DFT results

CaMgNi4 (F-43m)
functional: DFT (r2SCAN)
E_form: -0.14 eV/atom

Sb(SO4)2 (#164)
functional: r²SCAN+rVV10
EFG V_zz (Sb): 5.87 ×10²¹ V/m²
EFG asymmetry parameter η at the Sb site: 0.00
Sb NQCC (absolute value): 77.1 MHz
highest Sb NQR frequency: 23.1 MHz
EFG V_zz (S): -5.51 ×10²¹ V/m²
EFG asymmetry parameter η at the S site: 0.00

LaNiRhSbP (P4/nmm)
functional: DFT (r2SCAN)
DOS(E_F): 0.40 per eV per atom

P63/mmc Ti(10-10) on P4/nmm LaSF(001)
functional: r²SCAN+rVV10
remark: this method failed a lab check: work of separation
work of separation: 2.24 J m⁻²

BaAgGaF6 (P312), holes
functional: HSE06 with spin–orbit coupling
remark: The holes are so heavy that they may hop rather than move in bands, which the calculation assumes
(S²σ/τ)_max at T = 300 K: 2.5 ×10¹⁰ W/(m K² s)
(S²σ/τ)_max at T = 600 K: 1.9 ×10¹⁰ W/(m K² s)
(S²σ/τ)_max at T = 900 K: 1.5 ×10¹⁰ W/(m K² s)

MgTiN2 (#62), mobile electrons
functional: HSE06 with spin–orbit coupling
thermopower at 600 K for a doping level of 1e+18 cm⁻³: -588 μV K⁻¹
thermopower at 600 K for a doping level of 1e+19 cm⁻³: -390 μV K⁻¹
thermopower at 600 K for a doping level of 1e+20 cm⁻³: -199 μV K⁻¹
thermopower at 600 K for a doping level of 1e+21 cm⁻³: -61 μV K⁻¹

Ba4SbAsO (#107)
functional: the RPA on formation and cohesion (on r²SCAN's orbitals)
remark: from grey As
ΔE_f^RPA: -1.76 eV/atom

Rb2NaCuCl6 (Fm-3m)
functional: r²SCAN+rVV10
conduction-band effective mass: 1.50 m_0